First-principles data

Crystal	Symmetry	Method	Remark	DMFT plasma frequency from the optical conductivity below 0.5 eV [eV]
Ti4CuO2	Cmcm, #63	r2SCAN+DMFT at 600 K with no U on the anions, paramagnetic, from the conductivity under 0.5 eV	-	3.70
C15 ZrCo2	Fd-3m, #227	r2SCAN+DMFT at 600 K with a fixed double counting, paramagnetic, from the conductivity under 0.5 eV	-	4.42
Li5ReO5	C2/m	r2SCAN+DMFT at 600 K with no U on the anions, paramagnetic, from the conductivity under 0.5 eV	as a metal, which may be false	2.61